First-principles data

DFT-PBEsol run on quartz (silica) (space group P3_121) finished: cell volume V = 116.1 Å³, number of atoms in the cell = 9
r²SCAN+rVV10 run on Cs4RbTh10Ga24 (space group Pmm2) finished: cell volume V = 2278 Å³, number of formula units Z = 2